Within r²SCAN, cubic Nb4Ni2N (Fd-3m) is found to have an energy above hull (E_hull) of 0.0 meV atom⁻¹, an atomisation energy per atom of 6.33 eV atom⁻¹, an electronic density of states at the Fermi level N(EF) of 0.58 per eV per atom, a bare linear specific-heat coefficient γb of 9.52 mJ/(mol K²) and a mass density of 8.59 g/cm^3.
ZnCr5Se8 (F-43m) was studied in r²SCAN, where its energy above hull (E_hull) equals 27 meV atom⁻¹, its atomisation energy per atom equals 3.62 eV atom⁻¹, its electronic density of states at the Fermi level N(EF) equals 0.40 per eV per atom, its bare linear specific-heat coefficient γb equals 13.3 mJ/(mol K²) and its mass density equals 5.38 g/cm^3.
Within r²SCAN, tetragonal LaZn2Ga2 (I4/mmm) is found to have an energy above hull (E_hull) of 0.0 meV atom⁻¹, an atomisation energy per atom of 3.10 eV atom⁻¹, an electronic density of states at the Fermi level N(EF) of 0.27 per eV per atom, a bare linear specific-heat coefficient γb of 3.15 mJ/(mol K²) and a mass density of 6.97 g/cm^3.
Within r²SCAN, hexagonal Y3Mg3CuAgAl (P-6) is found to have an energy above hull (E_hull) of 18 meV atom⁻¹, an atomisation energy per atom of 3.38 eV atom⁻¹, an electronic density of states at the Fermi level N(EF) of 0.72 per eV per atom, a bare linear specific-heat coefficient γb of 15.30 mJ/(mol K²) and a mass density of 4.34 g/cm^3.
Within r²SCAN, ZrCr5P3 (P21/m) is found to have an energy above hull (E_hull) of 6 meV atom⁻¹, an atomisation energy per atom of 4.31 eV atom⁻¹, an electronic density of states at the Fermi level N(EF) of 0.42 per eV per atom, a bare linear specific-heat coefficient γb of 9.00 mJ/(mol K²) and a mass density of 6.16 g/cm^3.
tetragonal La8CuGe5 (I-4) was studied in r²SCAN, where its energy above hull (E_hull) equals 42 meV atom⁻¹, its atomisation energy per atom equals 4.70 eV atom⁻¹, its electronic density of states at the Fermi level N(EF) equals 0.68 per eV per atom, its bare linear specific-heat coefficient γb equals 22.3 mJ/(mol K²) and its mass density equals 6.25 g/cm^3.
tetragonal La7BiSb2N2 (I4/mmm) was studied in r2SCAN+rVV10, where its energy above hull (E_hull) equals 49 meV atom⁻¹, its atomisation energy per atom equals 5.22 eV atom⁻¹, its electronic density of states at the Fermi level N(EF) equals 0.84 per eV per atom, its bare linear specific-heat coefficient γb equals 23.9 mJ/(mol K²), its mass density equals 7.17 g/cm^3 and its E_form (SOC) equals -1.265 eV atom⁻¹.
tetragonal GaSn2Bi (P4/mmm) was studied in r2SCAN+rVV10, where its energy above hull (E_hull) equals 208 meV atom⁻¹, its atomisation energy per atom equals 2.92 eV atom⁻¹, its electronic density of states at the Fermi level N(EF) equals 0.42 per eV per atom, its bare linear specific-heat coefficient γb equals 4.00 mJ/(mol K²), its mass density equals 8.15 g/cm^3 and its E_form (SOC) equals 0.216 eV atom⁻¹.
Within r²SCAN, orthorhombic Sc3Fe (Immm) is found to have an energy above hull (E_hull) of 123 meV atom⁻¹, an atomisation energy per atom of 4.13 eV atom⁻¹, an electronic density of states at the Fermi level N(EF) of 0.81 per eV per atom, a bare linear specific-heat coefficient γb of 7.64 mJ/(mol K²) and a mass density of 3.86 g/cm^3.
Within r²SCAN, trigonal CaMgRh2Ge2 (P-3m1) is found to have an energy above hull (E_hull) of 38 meV atom⁻¹, an atomisation energy per atom of 4.46 eV atom⁻¹, an electronic density of states at the Fermi level N(EF) of 0.52 per eV per atom, a bare linear specific-heat coefficient γb of 7.38 mJ/(mol K²) and a mass density of 6.31 g/cm^3.
In the lab, WN (phase not stated) shows a density of 15940 kg/m³. In the lab, WN (δ, WC-type, P-6m2) shows a formation enthalpy of -24.5 kJ/mol, or -0.127 eV/atom (298 K). monoclinic WN (Cm) was studied in r²SCAN, where its energy above hull (E_hull) equals 31 meV atom⁻¹, its atomisation energy per atom equals 6.83 eV atom⁻¹, its electronic density of states at the Fermi level N(EF) equals 0.10 per eV per atom, its bare linear specific-heat coefficient γb equals 0.50 mJ/(mol K²), its mass density equals 15.09 g/cm^3 and its E_form (SOC) equals -0.425 eV atom⁻¹.
In experiments on ThNi2Al3 (P6/mmm), the Sommerfeld coefficient is 8.46 mJ/(mol K²) (Haucke compound, polycrystal, under 2% second phase, low-temperature calorimetry). Within r²SCAN, ThNi2Al3 (P6/mmm) is found to have an energy above hull (E_hull) of 0.0 meV atom⁻¹, an atomisation energy per atom of 5.00 eV atom⁻¹, an electronic density of states at the Fermi level N(EF) of 0.41 per eV per atom, a bare linear specific-heat coefficient γb of 5.82 mJ/(mol K²), a mass density of 7.27 g/cm^3 and an E_form (SOC) of -0.673 eV atom⁻¹.
orthorhombic Y2InPb3 (Cmmm) was studied in r²SCAN, where its energy above hull (E_hull) equals 10 meV atom⁻¹, its atomisation energy per atom equals 3.71 eV atom⁻¹, its electronic density of states at the Fermi level N(EF) equals 0.45 per eV per atom, its bare linear specific-heat coefficient γb equals 6.30 mJ/(mol K²), its mass density equals 9.19 g/cm^3 and its E_form (SOC) equals -0.542 eV atom⁻¹.
Within r²SCAN, tetragonal Zr10MnSb5 (I422) is found to have an energy above hull (E_hull) of 0.0 meV atom⁻¹, an atomisation energy per atom of 5.27 eV atom⁻¹, an electronic density of states at the Fermi level N(EF) of 0.68 per eV per atom, a bare linear specific-heat coefficient γb of 25.8 mJ/(mol K²), a mass density of 7.49 g/cm^3 and an E_form (SOC) of -0.713 eV atom⁻¹.
Within r²SCAN, cubic HfMoMn4 (F-43m) is found to have an energy above hull (E_hull) of 82 meV atom⁻¹, an atomisation energy per atom of 4.16 eV atom⁻¹, an electronic density of states at the Fermi level N(EF) of 0.64 per eV per atom, a bare linear specific-heat coefficient γb of 9.06 mJ/(mol K²), a mass density of 9.20 g/cm^3 and an E_form (SOC) of -0.016 eV atom⁻¹.
Within r²SCAN, tetragonal ZrGa2 (I41/amd) is found to have an energy above hull (E_hull) of 30 meV atom⁻¹, an atomisation energy per atom of 4.40 eV atom⁻¹, an electronic density of states at the Fermi level N(EF) of 0.33 per eV per atom, a bare linear specific-heat coefficient γb of 2.37 mJ/(mol K²) and a mass density of 7.22 g/cm^3.
tetragonal TaNb14Al (P4/mmm) was studied in r²SCAN, where its energy above hull (E_hull) equals 25 meV atom⁻¹, its atomisation energy per atom equals 6.39 eV atom⁻¹, its electronic density of states at the Fermi level N(EF) equals 1.20 per eV per atom, its bare linear specific-heat coefficient γb equals 45.3 mJ/(mol K²), its mass density equals 8.73 g/cm^3 and its E_form (SOC) equals -0.042 eV atom⁻¹.
Within r²SCAN, trigonal Sr2PdZn6 (P-3m1) is found to have an energy above hull (E_hull) of 82 meV atom⁻¹, an atomisation energy per atom of 2.12 eV atom⁻¹, an electronic density of states at the Fermi level N(EF) of 0.42 per eV per atom, a bare linear specific-heat coefficient γb of 8.91 mJ/(mol K²) and a mass density of 6.27 g/cm^3.
Within r²SCAN, Mg4RhIrSn2 (P-6m2) is found to have an energy above hull (E_hull) of 0.0 meV atom⁻¹, an atomisation energy per atom of 3.71 eV atom⁻¹, an electronic density of states at the Fermi level N(EF) of 0.35 per eV per atom, a bare linear specific-heat coefficient γb of 6.56 mJ/(mol K²), a mass density of 6.82 g/cm^3 and an E_form (SOC) of -0.459 eV atom⁻¹.
monoclinic Ca3Au2Sn2 (C2/m) was studied in r²SCAN, where its energy above hull (E_hull) equals 40 meV atom⁻¹, its atomisation energy per atom equals 3.57 eV atom⁻¹, its electronic density of states at the Fermi level N(EF) equals 0.30 per eV per atom, its bare linear specific-heat coefficient γb equals 4.97 mJ/(mol K²), its mass density equals 6.60 g/cm^3 and its E_form (SOC) equals -0.771 eV atom⁻¹.
Within r²SCAN, ScPt6Ga (P4/mmm) is found to have an energy above hull (E_hull) of 0.0 meV atom⁻¹, an atomisation energy per atom of 5.92 eV atom⁻¹, an electronic density of states at the Fermi level N(EF) of 0.66 per eV per atom, a bare linear specific-heat coefficient γb of 12.48 mJ/(mol K²), a mass density of 17.39 g/cm^3 and an E_form (SOC) of -0.766 eV atom⁻¹.
Mo3CoB3 (Cmcm) was studied in r²SCAN, where its energy above hull (E_hull) equals 0.0 meV atom⁻¹, its atomisation energy per atom equals 6.23 eV atom⁻¹, its electronic density of states at the Fermi level N(EF) equals 0.46 per eV per atom, its bare linear specific-heat coefficient γb equals 7.56 mJ/(mol K²) and its mass density equals 8.84 g/cm^3.
Within r²SCAN, CaPd5Ge2 (Immm) is found to have an energy above hull (E_hull) of 28 meV atom⁻¹, an atomisation energy per atom of 4.42 eV atom⁻¹, an electronic density of states at the Fermi level N(EF) of 0.40 per eV per atom, a bare linear specific-heat coefficient γb of 7.52 mJ/(mol K²) and a mass density of 8.61 g/cm^3.
Within r²SCAN, triclinic Ag4Al7 (P1) is found to have an energy above hull (E_hull) of 56 meV atom⁻¹, an atomisation energy per atom of 3.30 eV atom⁻¹, an electronic density of states at the Fermi level N(EF) of 0.30 per eV per atom, a bare linear specific-heat coefficient γb of 7.8 mJ/(mol K²) and a mass density of 5.70 g/cm^3.
Li4Pt2PbGe (P-4m2) was studied in r²SCAN, where its energy above hull (E_hull) equals 5 meV atom⁻¹, its atomisation energy per atom equals 3.64 eV atom⁻¹, its electronic density of states at the Fermi level N(EF) equals 0.34 per eV per atom, its bare linear specific-heat coefficient γb equals 6.40 mJ/(mol K²), its mass density equals 9.56 g/cm^3 and its E_form (SOC) equals -0.575 eV atom⁻¹.
orthorhombic Hf6MoIr5 (Cmmm) was studied in r²SCAN, where its energy above hull (E_hull) equals 35 meV atom⁻¹, its atomisation energy per atom equals 7.52 eV atom⁻¹, its electronic density of states at the Fermi level N(EF) equals 0.51 per eV per atom, its bare linear specific-heat coefficient γb equals 14.3 mJ/(mol K²), its mass density equals 16.91 g/cm^3 and its E_form (SOC) equals -0.903 eV atom⁻¹.
monoclinic Ca4AuBi (P21/m) was studied in r²SCAN, where its energy above hull (E_hull) equals 89 meV atom⁻¹, its atomisation energy per atom equals 3.04 eV atom⁻¹, its electronic density of states at the Fermi level N(EF) equals 0.34 per eV per atom, its bare linear specific-heat coefficient γb equals 4.86 mJ/(mol K²), its mass density equals 5.08 g/cm^3 and its E_form (SOC) equals -0.701 eV atom⁻¹.
monoclinic La2Ru3B5 (C2) was studied in r²SCAN, where its energy above hull (E_hull) equals 42 meV atom⁻¹, its atomisation energy per atom equals 6.33 eV atom⁻¹, its electronic density of states at the Fermi level N(EF) equals 0.45 per eV per atom, its bare linear specific-heat coefficient γb equals 10.6 mJ/(mol K²) and its mass density equals 7.30 g/cm^3.
monoclinic V4Co2Ir3 (C2/m) was studied in r²SCAN, where its energy above hull (E_hull) equals 140 meV atom⁻¹, its atomisation energy per atom equals 5.82 eV atom⁻¹, its electronic density of states at the Fermi level N(EF) equals 0.81 per eV per atom, its bare linear specific-heat coefficient γb equals 17.10 mJ/(mol K²), its mass density equals 12.77 g/cm^3 and its E_form (SOC) equals -0.326 eV atom⁻¹.
Within r²SCAN, monoclinic La6Ni3Zn (P21/m) is found to have an energy above hull (E_hull) of 66 meV atom⁻¹, an atomisation energy per atom of 4.08 eV atom⁻¹, an electronic density of states at the Fermi level N(EF) of 0.95 per eV per atom, a bare linear specific-heat coefficient γb of 22.5 mJ/(mol K²) and a mass density of 6.32 g/cm^3.
tetragonal CaScP (I4/mmm) was studied in r²SCAN, where its energy above hull (E_hull) equals 55 meV atom⁻¹, its atomisation energy per atom equals 4.28 eV atom⁻¹, its electronic density of states at the Fermi level N(EF) equals 0.49 per eV per atom, its bare linear specific-heat coefficient γb equals 3.48 mJ/(mol K²) and its mass density equals 2.87 g/cm^3.
cubic VPd12 (Im-3) was studied in r²SCAN, where its energy above hull (E_hull) equals 77 meV atom⁻¹, its atomisation energy per atom equals 4.19 eV atom⁻¹, its electronic density of states at the Fermi level N(EF) equals 1.18 per eV per atom, its bare linear specific-heat coefficient γb equals 36.1 mJ/(mol K²) and its mass density equals 11.16 g/cm^3.